DFT results

crystal  symmetry  method  remark  result
BaTa2F12  P1, triclinic  r²SCAN  -  electric field gradient Vzz at Ba 4.58 ×10²¹ V/m²; Ba quadrupolar asymmetry parameter ηQ 0.18; absolute value of eQV_zz/h at the barium nucleus 26.2 MHz; highest Ba NQR frequency 13.2 MHz
MgCd4S5  R3m, rhombohedral  r2SCAN+rVV10  -  mn* parallel to the (001) plane 0.19 m₀; me* along c 0.21 m₀
CaNiZn  P63/mmc  r²SCAN  -  Ni 3d orbital occupancy per atom 9.2; band center ε_3d − EF of occupied Ni states -1.42 eV; Zn 3d orbital occupancy per atom 10; band center ε_3d − EF of occupied Zn states -7.33 eV
Sr3V5O12  Ia-3d, cubic  a test of r2SCAN+U's magnetic order (no splitting calculated)  not an altermagnet  HSE06-calculated average altermagnetic (AM) splitting of opposite-spin bands 0.000 eV
AuCd2GaO4  I-42m, tetragonal  PBEsol  -  frequency of the lowest Γ-point optical mode (negative values denote imaginary frequencies) -100.0 cm-1
GaGeSbSe  P3m1, trigonal  r2SCAN+rVV10 and r2SCAN  signs depend on the cell's orientation  piezoelectric coefficient d15 -3.1 pC/N; piezoelectric coefficient d22 4.1 pC/N; piezoelectric coefficient d31 3.4 pC/N; piezoelectric coefficient d33 -10.9 pC/N
ε-GaSe(0001)/ScAlN2(010) [wurtzite (10-10)] stack  -  r2SCAN+rVV10  -  W_sep 0.580 J m-2; shortest nearest-neighbor distance across the interface 3.07 Å; interface dipole potential 0.500 eV
Zr3Se4Te2  P-3m1, trigonal  rev-vdW-DF2  -  V/N 28 Å^3/atom